Calculated properties

## defect chalcopyrite CdIn2Te4 in I-4, at 3 GPa
r2SCAN meta-GGA results
change in volume: -8.823 %

## Co4PtNi in P6/mmm, under an applied pressure of 6 GPa
r2SCAN meta-GGA results
change in volume: -2.596 %

## InGa5Bi6 in P3m1, at 4 GPa
r2SCAN meta-GGA results
change in volume: -7.716 %